Compound, Symmetry, Functional, Result
Ba1 Ca3 Cd1 Te5, "Cm, No. 8", PET-OMAD-S+D3(BJ) (machine-learned potential), unit cell volume (20 atoms) 615.7 Å³
Ca1 O8 P2 Pb1, "C2/c, No. 15", MACE-MPA-0+D3(BJ) (machine-learned potential), unit cell volume (48 atoms) 645.8 Å³
Fe1 Ir1 Nb4 Ta2, "Pm, No. 6", DFT (PBEsol), unit cell volume (8 atoms) 130.4 Å³
Hf3Zr3In2, Pmmm, DFT (r2SCAN), unit-cell volume 175.2 Å³; number of formula units Z 1